DFT results

When the (100) facet of cubic PtYSb (F-43m) (outermost layer YSb, subsurface Pt, from the bulk band edges) is calculated with DFT-HSE06, the E_vac − E_CBM is 2.53 eV.

When the (100) facet of orthorhombic TaBaRbS4 (Pnma) (outermost layer S (out of BaS), subsurface Ba, from the bulk band edges) is calculated with DFT-HSE06, the E_vac − E_CBM is 1.76 eV.

We ran DFT-r2SCAN on the (101) surface of weberite-type La3TaO7 (Cmcm) (ending in half a plane of O over O and O, from the bulk band edges) and found that its E_vac − E_CBM is 2.05 eV.

When the (11-20) facet of rhombohedral ordered Ga0.5Al0.5F3 (R-3) (outermost layer a half-occupied layer of F, subsurface a half-occupied layer of F and F, from the bulk band edges) is calculated with DFT-r2SCAN, the E_vac − E_CBM is 5.11 eV.

We ran DFT (LDA) on a sheet of monoclinic ordered W0.2Mo0.8S0.8Se1.2 (Cm) (1 layer) (remark: doubtful) and found that its E_vac − E_CBM is 4.37 eV.

We ran DFT-HSE06 on the (101) facet of zircon-type TaBO4 (outermost layer BO, subsurface O, from the bulk band edges) and found that its E_vac − E_CBM is 2.93 eV.

We ran DFT-HSE06 on the (110) facet of orthorhombic CuCa2O3 (Immm) (outermost layer O, subsurface Ca2CuO2, from the bulk band edges) and found that its E_vac − E_CBM is 2.59 eV.

When the (110) surface of SrCa4S5 (C2/m) (11.4 Å film) is calculated with BEEF-vdW, the E_vac − E_CBM is 3.12 eV.

When the (010) facet of triclinic AuSeO3 (P-1) (outermost layer Se, subsurface O, from the bulk band edges) is calculated with DFT-HSE06, the E_vac − E_CBM is 4.40 eV.

We ran DFT-HSE06 on the (001) facet of triclinic SmBO3 (P-1) (outermost layer 2 O, subsurface Sm, from the bulk band edges) (remark: 4f levels left out) and found that its E_vac − E_CBM is 0.32 eV.

When the (20-1) facet of monoclinic C10H10Cl4MnN2 (C2/c) (outermost layer H, subsurface CH, from the bulk band edges) is calculated with r2SCAN+rVV10, the E_vac − E_CBM is 4.37 eV.

We ran DFT-PBEsol on the (100) facet of orthorhombic ordered Cd0.5Zn0.5S (Pna21) (10.2 Å film) and found that its E_vac − E_CBM is 4.19 eV.

When the (010) facet of monoclinic BaO4 (P21/c) (outermost layer O, subsurface O and Ba, from the bulk band edges) is calculated with DFT-r2SCAN, the E_vac − E_CBM is 4.84 eV.

We ran DFT-HSE06 on the (001) surface of Cu10Hg3Zn2Sn5S20 (C2) (ending in half a plane of Hg over S, Cu, S, Sn, S, Cu, S, Hg, S, Cu, S, Sn and S, from the bulk band edges) and found that its E_vac − E_CBM is 4.68 eV.

We ran DFT-r2SCAN on the (010) facet of monoclinic ordered In0.5Ga1.5NAs (Cm) (5.4 Å film) and found that its E_vac − E_CBM is 4.52 eV.

We ran DFT-HSE06 on the (100) facet of tetragonal Pt2BaS3 (P41212) (outermost layer Pt, subsurface S, from the bulk band edges) and found that its E_vac − E_CBM is 2.88 eV.

We ran r2SCAN+rVV10 on the (01-1) facet of triclinic Sn2H3CPO3Cl2 (P-1) (outermost layer H (out of SnH), subsurface HC (out of HCOCl), Sn, H, O, a half-occupied layer of P2O2, OCl (out of HCOCl), Cl, Sn (out of SnH) and SnH, from the bulk band edges) and found that its E_vac − E_CBM is 1.85 eV.

We ran TASK on the (001) surface of NaGaAs (C2/m) (7.1 Å film) and found that its E_vac − E_CBM is 1.21 eV.

When a (001) film of BiLaO4 (about 10 Å thick (on the ordered crystal's own axes)) is calculated with HLE16, the E_vac − E_CBM is 6.61 eV.

When the (10-17) facet of rhombohedral HfMnO3 (R-3) (outermost layer O, subsurface Mn, O and HfO, from the bulk band edges) is calculated with DFT-HSE06, the E_vac − E_CBM is 1.68 eV.

We ran DFT-HSE06 on the (110) facet of orthorhombic C12H12HoNaO12 (C2221) (outermost layer 2 H (out of H2O), subsurface O (out of H2O) and H, from the bulk band edges) (remark: 4f levels left out) and found that its E_vac − E_CBM is 3.22 eV.

We ran DFT-r2SCAN on the (110) facet of monoclinic SnSrS2 (P21/m) (8.8 Å film) and found that its E_vac − E_CBM is 2.61 eV.

We ran r2SCAN+U on the (010) facet of orthorhombic FeBaKO3 (Cmce) (outermost layer K, subsurface O, from the bulk band edges) and found that its E_vac − E_CBM is -0.03 eV.

We ran r2SCAN+rVV10 on the (101) facet of monoclinic Mg3Te2Se (Cc) (outermost layer Mg, subsurface MgTe2Se, from the bulk band edges) and found that its E_vac − E_CBM is 3.20 eV.